Calculations on Zn2GeF8 [C2/m] with DFT-r2SCAN yield a CV,m at 50 K of 40 J/(mol K), a CV,m at 100 K of 104 J/(mol K), a CV,m at 200 K of 188 J/(mol K), a CV,m at 298 K of 226 J/(mol K), a CV,m at 600 K of 260 J/(mol K) and a CV,m at 1000 K of 270 J/(mol K).

Calculations on SrDy2S4 [Pnma] with DFT-r2SCAN yield a CV,m at 50 K of 50.4 J/(mol K), a CV,m at 100 K of 106.4 J/(mol K), a CV,m at 200 K of 150.5 J/(mol K), a CV,m at 298 K of 163.1 J/(mol K), a CV,m at 600 K of 171.5 J/(mol K) and a CV,m at 1000 K of 173.6 J/(mol K).

With DFT-r2SCAN, we obtain for CdZn₂O₃ [#9] a CV,m at 50 K of 30.6 J/(mol K), a CV,m at 100 K of 60.0 J/(mol K), a CV,m at 200 K of 101.4 J/(mol K), a CV,m at 298 K of 122.4 J/(mol K), a CV,m at 600 K of 141.6 J/(mol K) and a CV,m at 1000 K of 147.0 J/(mol K).

With DFT-r2SCAN, we obtain for La₄VOSe₆ [#186] a CV,m at 50 K of 112 J/(mol K), a CV,m at 100 K of 211 J/(mol K), a CV,m at 200 K of 270 J/(mol K), a CV,m at 298 K of 284 J/(mol K), a CV,m at 600 K of 295 J/(mol K) and a CV,m at 1000 K of 298 J/(mol K).

With DFT-r2SCAN, we obtain for Ti₂CdC [#194] a CV,m at 50 K of 17.6 J/(mol K), a CV,m at 100 K of 40.8 J/(mol K), a CV,m at 200 K of 67.6 J/(mol K), a CV,m at 298 K of 80.8 J/(mol K), a CV,m at 600 K of 94.0 J/(mol K) and a CV,m at 1000 K of 97.6 J/(mol K).

Calculations on AgZn₃(CO₃)₄ [#5] with DFT-r2SCAN yield a CV,m at 50 K of 58 J/(mol K), a CV,m at 100 K of 158 J/(mol K), a CV,m at 200 K of 260 J/(mol K), a CV,m at 298 K of 318 J/(mol K), a CV,m at 600 K of 416 J/(mol K) and a CV,m at 1000 K of 462 J/(mol K).

With DFT-r2SCAN, we obtain for Zr₅Sb₃As [#193] a CV,m at 50 K of 71.1 J/(mol K), a CV,m at 100 K of 154.8 J/(mol K), a CV,m at 200 K of 202.5 J/(mol K), a CV,m at 298 K of 214.2 J/(mol K), a CV,m at 600 K of 222.3 J/(mol K) and a CV,m at 1000 K of 223.2 J/(mol K).

With DFT-r2SCAN, we obtain for Ag₂CuPO₄ [#1] a CV,m at 50 K of 52.8 J/(mol K), a CV,m at 100 K of 91.2 J/(mol K), a CV,m at 200 K of 129.6 J/(mol K), a CV,m at 298 K of 152.0 J/(mol K), a CV,m at 600 K of 181.6 J/(mol K) and a CV,m at 1000 K of 192.0 J/(mol K).

With r²SCAN+U, we obtain for manganese chromate (MnCrO4) [#63] a CV,m at 50 K of 16.8 J/(mol K), a CV,m at 100 K of 49.2 J/(mol K), a CV,m at 200 K of 89.4 J/(mol K), a CV,m at 298 K of 109.8 J/(mol K), a CV,m at 600 K of 135.6 J/(mol K) and a CV,m at 1000 K of 144.0 J/(mol K).

With r²SCAN+rVV10, we obtain for Sc2Te5O13 [P-1] a CV,m at 50 K of 70 J/(mol K), a CV,m at 100 K of 174 J/(mol K), a CV,m at 200 K of 316 J/(mol K), a CV,m at 298 K of 388 J/(mol K), a CV,m at 600 K of 464 J/(mol K) and a CV,m at 1000 K of 486 J/(mol K).

Calculations on KMgTiCl₆ [#15] with r²SCAN+U+rVV10 yield a CV,m at 50 K of 70.2 J/(mol K), a CV,m at 100 K of 137.7 J/(mol K), a CV,m at 200 K of 192.6 J/(mol K), a CV,m at 298 K of 208.8 J/(mol K), a CV,m at 600 K of 220.5 J/(mol K) and a CV,m at 1000 K of 223.2 J/(mol K).

With DFT-r2SCAN, we obtain for Sr₂Ge₃O₈ [#12] a CV,m at 50 K of 35 J/(mol K), a CV,m at 100 K of 95 J/(mol K), a CV,m at 200 K of 188 J/(mol K), a CV,m at 298 K of 242 J/(mol K), a CV,m at 600 K of 299 J/(mol K) and a CV,m at 1000 K of 315 J/(mol K).